| formula | space group | method | σ_abs/V for a small spherical nanoparticle in water at λ = 400–700 nm [μm²/μm³] | σ_abs/V for a small spherical nanoparticle in water at λ = 700–1350 nm [μm²/μm³] |
|---|---|---|---|---|
| orthorhombic FeNbV | Imma, orthorhombic | r2SCAN | 9.8 | 3.2 |
| triclinic Cu₃Ni₅Zn₃ | P1, triclinic | r2SCAN | 19 | 4.9 |
| tetragonal CuMoPd₆ | P4/mmm, tetragonal | r2SCAN | 9.3 | 2.2 |
| tetragonal BaBi₄Mg₂Sr | I4mm, tetragonal | r²SCAN+rVV10 | 8.3 | 14 |
| monoclinic Al₃MgZn | P2₁/m, monoclinic | r2SCAN | 4.7 | 1.3 |
| hexagonal Sn | P6₃/mmc, hexagonal | r2SCAN | 3.5 | 1.0 |
| Sc2Ru3Si5 | Ibam | r2SCAN | 9.9 | 4.5 |
| trigonal HfPSbZr | P3̄m1, trigonal | r2SCAN | 13 | 5.8 |
| BaMgGa2Al2 | P-3m1 | r2SCAN | 13 | 5.5 |
| tetragonal InPd₁₂Sc₃ | P4/mmm, tetragonal | r2SCAN | 10 | 5.8 |
| TaNbAl2 | P4/mmm | r2SCAN | 18 | 4.5 |
| ThCr2Si2-type Co₂P₂Sr | I4/mmm, tetragonal | r2SCAN | 25 | 9.8 |
| hexagonal Ga₃Tb | P6₃/mmc, hexagonal | r2SCAN | 9.2 | 3.0 |
| tetragonal La₂NiP₄Pt₃ | P4̄m2, tetragonal | r2SCAN | 15 | 7.1 |
| monoclinic AgBa₂Sb₂ | C2/m, monoclinic | r²SCAN+rVV10 | 13 | 2.1 |
| rhombohedral Al₂Ba₃Pt₇ | R3̄m, rhombohedral | r2SCAN | 20 | 5.3 |
| orthorhombic PdPt₆Zn₅ | Immm, orthorhombic | r2SCAN | 17 | 5.2 |
| tetragonal Cu₂Pt₆Rh | P4₂/mnm, tetragonal | r2SCAN | 11 | 2.1 |
| monoclinic Ge₂La₆Se₃Si | C2/m, monoclinic | r²SCAN+rVV10 | 14 | 7.5 |
| MgHf4S8 | C2/m | r2SCAN | 3.6 | 16 |
| Ba2MgZn2 | C2/c | r2SCAN | 33 | 5.2 |
| tetragonal Al₄AuCa₂Zn₃ | P4̄m2, tetragonal | r2SCAN | 17 | 6.2 |
| orthorhombic AuLa₂Sb | Cmcm, orthorhombic | r²SCAN+rVV10 | 17 | 9.4 |
| cubic CaInPd₄ | F4̄3m, cubic | r2SCAN | 19 | 4.0 |